DFT results

C<sub>11</sub>H<sub>13</sub>NO in P2<sub>1</sub>
functional: r2SCAN+rVV10
elastic constant C<sub>46</sub>: -2.4 GPa

intermetallic Hf<sub>2</sub>PtAu<sub>6</sub> in C2/m
functional: r2SCAN meta-GGA
mean imaginary part of the interband dielectric function from 800 to 2500 nm: 30

Zr2SiPTe2 in P-4m2
functional: rev-vdW-DF2
average volume per atom: 22.9 Å^3/atom

intermetallic Cs<sub>2</sub>Ag in P2<sub>1</sub>/m
functional: r2SCAN meta-GGA
crystal density: 3.13 g/cm³
energy above the convex hull of competing phases: 35 meV per atom
cohesive energy (E<sub>coh</sub>): 1.38 eV per atom
density of states at the Fermi level: 0.59 per eV per atom

C<sub>15</sub>H<sub>14</sub>Cl<sub>2</sub>N<sub>2</sub>O<sub>2</sub> in P-1
functional: HSE06 hybrid DFT
calculated minimum direct energy gap: 4.32 eV
calculated SOC-corrected band gap: 4.20 eV

Bi2MoO5 in Pca21
functional: r2SCAN+rVV10
E<sub>f</sub>: -1.63 eV per atom

Cd2Zn2SeTe3 in Fmm2
functional: Stillinger-Weber (force field)
arithmetic mean of the Voigt and Reuss shear moduli: 23.36 GPa
isotropic Young's modulus in the Voigt–Reuss–Hill (VRH) scheme: 61.16 GPa
Poisson's ratio from the Hill-averaged bulk and shear moduli: 0.309
longitudinal wave velocity of the polycrystalline aggregate: 3.832 km s⁻¹
polycrystalline transverse sound velocity: 2.014 km s⁻¹
Debye characteristic temperature from elastic data: 217.1 K

CuRhGeS<sub>4</sub> in Imma, at a temperature of 600 K
functional: r2SCAN meta-GGA
phonon thermal conductivity: 5.4 W m⁻¹ K⁻¹
isotopically pure lattice thermal conductivity: 5.4 W m⁻¹ K⁻¹
lattice thermal conductivity at a grain size of 100 nm: 3.2 W m⁻¹ K⁻¹
phononic thermal diffusivity: 2.3 mm²/s
C<sub>V</sub>: 2.32 MJ/(m³ K)
heat-capacity-weighted anharmonic phonon linewidth as a percentage of frequency: 2.2

MnAl2SeS3 in P1
functional: r2SCAN meta-GGA
closest Al–S contact distance: 2.26 Å
closest Al–Se contact distance: 2.38 Å
closest Mn–S contact distance: 2.42 Å

CsSbO<sub>2</sub> in C2/c
functional: r2SCAN meta-GGA
modulus of rigidity: 13 GPa
elastic modulus: 32 GPa

Pd6InSn7 in Cm
functional: r2SCAN meta-GGA
average volume per atom: 21.1 Å^3/atom

Na<sub>3</sub>MoO<sub>3</sub>N in Pmn2<sub>1</sub>
functional: r2SCAN meta-GGA
energy above hull (E<sub>hull</sub>): 0.0 meV per atom
cohesive energy (E<sub>coh</sub>): 4.49 eV per atom
crystal density: 3.00 g/cm³

iron americium oxide (FeAmO<sub>3</sub>) in Pnma
functional: HSE06 hybrid DFT
calculated minimum direct energy gap: 2.85 eV

RhGeTe in Pbca, F<sub>Te</sub> defect
functional: r2SCAN with HSE06 band edges
remark: further charges may be stable
ε(+/0) − E<sub>v</sub>: 0.65 eV
E<sub>c</sub> − ε(+/0): 0.01 eV

AuPbBi in P3m1, -1% biaxial strain in the (0001) plane
functional: MS0
near-Fermi-level density of states (DOS, window half-width ≈ 0.2 eV): 0.455 states/eV per atom
mean carrier speed at the Fermi energy: 9.932 10⁵ m/s
half-trace of the in-plane stress tensor (compression negative): -0.422 GPa

Ca<sub>3</sub>SeS<sub>2</sub> in P-3m1, hole transport
functional: HSE06 with spin–orbit coupling
largest ratio of power factor to scattering time at room temperature: 4.2 ×10¹⁰ W/(m K² s)
largest ratio of power factor to scattering time at 600 K: 13 ×10¹⁰ W/(m K² s)
largest ratio of power factor to scattering time at 900 K: 23 ×10¹⁰ W/(m K² s)

wurtzite-derived ZnSiN<sub>2</sub>
functional: HSEsol
calculated energy band gap: 4.96 eV

P6<sub>3</sub>/mmc Hf<sub>3</sub>Al<sub>3</sub>C<sub>5</sub>(0001) on an I-42d AgGaSe<sub>2</sub>(101) substrate
functional: r2SCAN+rVV10 with HSE06 band edges
remark: this method failed a lab check: a barrier's change between two metals on one substrate
Schottky barrier Φ<sub>n</sub>: 0.0419 eV
Schottky barrier Φ<sub>p</sub>: 1.35 eV

MgTiO3 in P4mm
functional: r2SCAN+rVV10
calculated energy band gap: 3.34 eV
observed: MgTiO3 (geikielite, R-3): band gap = 3.7 eV

Rb2LiRhF6 in Fm-3m
functional: r2SCAN meta-GGA
closest Rh–F contact distance: 2.00 Å
closest Li–F contact distance: 2.11 Å
closest Rb–F contact distance: 2.91 Å

magnesium cadmium sulfide (MgCd<sub>3</sub>S<sub>4</sub>) in P-4m2, Cl<sub>S</sub> defect (next to 2 Cd and 2 Mg), 1 in every 16 substituted
functional: MS0
remark: doubtful: it includes the strain energy of another functional's geometry
substitution energy E<sub>sub</sub>: 0.95 eV

yttrium silicide (Y<sub>3</sub>Si<sub>4</sub>) in Cmcm
functional: r2SCAN+rVV10
crystal density: 4.31 g/cm³
energy above the convex hull of competing phases: 115 meV per atom
cohesive energy (E<sub>coh</sub>): 5.32 eV per atom
density of states at the Fermi level: 0.51 per eV per atom

intermetallic MgNiIn<sub>4</sub> in Cmcm
functional: r2SCAN meta-GGA
ħω_p (intraband, unscreened): 5.27 eV
smallest principal value of unscreened ħω_p: 4.34 eV
lowest plasmon frequency: 11.97 eV
localised surface plasmon Q factor (−ε<sub>1</sub>/ε<sub>2</sub>) for 633 nm light: 0.60
total solar absorptance of an opaque surface: 27 %
visible light transmittance of a 10 nm film: 14 %

Ba<sub>3</sub>CaGe<sub>2</sub>O<sub>8</sub> in P-3m1, hole transport
functional: HSE06 with spin–orbit coupling
remark: The holes are so heavy that they may hop rather than move in bands, which the calculation assumes
largest ratio of power factor to scattering time at room temperature: 12 ×10¹⁰ W/(m K² s)
largest ratio of power factor to scattering time at 600 K: 19 ×10¹⁰ W/(m K² s)
largest ratio of power factor to scattering time at 900 K: 25 ×10¹⁰ W/(m K² s)